monoclinic LiFeAs2O7 (space group No. 5); vdW-DF-C09 (remark: other calculations of this phase find no net moment); net magnetisation per formula unit: 5.00 μB
Ta2Re3Si4 (space group P21/c); r2SCAN meta-GGA; net magnetisation per formula unit: 0.00 μB
cubic LiPt (space group No. 227); r2SCAN meta-GGA; net magnetisation per formula unit: 0.07 μB
rhombohedral InFeCrO4 (space group No. 160); MS2 (remark: another spin order may be lower); net magnetisation per formula unit: 7.49 μB
orthorhombic Na2HgF4 (space group No. 55); r2SCAN meta-GGA; net magnetisation per formula unit: 0.00 μB
orthorhombic Pu2F5 (space group No. 72); r2SCAN+U; net magnetisation per formula unit: 0.00 μB
rhombohedral Ta4C3 (space group No. 160); r2SCAN meta-GGA; net magnetisation per formula unit: 0.00 μB
cubic MnZn (space group No. 227); r2SCAN meta-GGA; net magnetisation per formula unit: 0.00 μB
FePt2Ni (space group P4/mmm); HSE06 hybrid DFT; net magnetisation per formula unit: 5.68 μB
hexagonal PaUTi (space group No. 191); r2SCAN meta-GGA; net magnetisation per formula unit: 0.00 μB
monoclinic Ca2In2O5 (space group No. 9); r2SCAN meta-GGA; net magnetisation per formula unit: 0.00 μB
tetragonal Cd14TiTe16 (space group No. 111); r2SCAN meta-GGA; net magnetisation per formula unit: 0.00 μB